formula; symmetry; theory; real part of the relative permittivity at 633 nm; imaginary part of the dielectric function at 633 nm
LaYPd2As2; P-3m1, No. 164; r²SCAN; 8.5; 23
Sr2CaPd2; P4/mbm, No. 127; r²SCAN; -3.3; 13
Ta9Nb2; C2/m, No. 12; r²SCAN; -3.9; 7.2
SrIrGa2; Pmmn, No. 59; r²SCAN; -2.5; 12